formula; space group; case; method; remark; result
BiTeCl; P63mc; electrons; r²SCAN + spin-orbit coupling; The undoped crystal's own electrons and holes change the coefficient by 10 μV/K or more up to 10¹⁸ per cm³ at 900 K, and the second set's often at heavier doping and lower temperature too. Those values hang on the gap, and on giving electrons and holes the same relaxation time. r2SCAN usually makes a gap too narrow. HSE06 gives these bands a gap of 0.78 eV; "highest power factor over relaxation time (300 K) 2.6 ×10¹⁰ W/(m K² s); highest power factor over relaxation time (600 K) 8.1 ×10¹⁰ W/(m K² s); highest power factor over relaxation time (900 K) 14 ×10¹⁰ W/(m K² s)"
AuLiMgSn; F4̄3m; n-type carriers; HSE06 + spin-orbit coupling; -; "highest power factor over relaxation time (300 K) 0.024 ×10¹⁰ W/(m K² s); highest power factor over relaxation time (600 K) 0.22 ×10¹⁰ W/(m K² s); highest power factor over relaxation time (900 K) 1.0 ×10¹⁰ W/(m K² s)"
AgLaSSrTe₂; Cmcm; hole transport; HSE06 + spin-orbit coupling; -; highest power factor over relaxation time (with a coefficient of at least 100 microvolt per K, 300 K) 4.9 ×10¹⁰ W/(m K² s)
pyrargyrite Ag₃S₃Sb; -; n-type carriers; HSE06 + spin-orbit coupling; -; "highest power factor over relaxation time (300 K) 12 ×10¹⁰ W/(m K² s); highest power factor over relaxation time (600 K) 30 ×10¹⁰ W/(m K² s); highest power factor over relaxation time (900 K) 46 ×10¹⁰ W/(m K² s)"
LiSmGe; P-62m; electrons; HSE06; -; "highest power factor over relaxation time (300 K) 5.4 ×10¹⁰ W/(m K² s); highest power factor over relaxation time (600 K) 10 ×10¹⁰ W/(m K² s); highest power factor over relaxation time (900 K) 15 ×10¹⁰ W/(m K² s)"
BaCdFSb; P4/nmm; hole transport; HSE06 + spin-orbit coupling; -; "highest power factor over relaxation time (with a coefficient of at least 100 microvolt per K, 600 K) 12 ×10¹⁰ W/(m K² s); highest power factor over relaxation time (with a coefficient of at least 100 microvolt per K, 900 K) 29 ×10¹⁰ W/(m K² s)"
Na₄O₄Si; P1̄; n-type carriers; r²SCAN + spin-orbit coupling; -; "highest power factor over relaxation time (300 K) 2.9 ×10¹⁰ W/(m K² s); highest power factor over relaxation time (600 K) 8.0 ×10¹⁰ W/(m K² s); highest power factor over relaxation time (900 K) 14 ×10¹⁰ W/(m K² s)"
Ga₂Se₄Sn; Cccm; hole transport; HSE06 + spin-orbit coupling; -; "highest power factor over relaxation time (300 K) 7.3 ×10¹⁰ W/(m K² s); highest power factor over relaxation time (600 K) 20 ×10¹⁰ W/(m K² s); highest power factor over relaxation time (900 K) 29 ×10¹⁰ W/(m K² s)"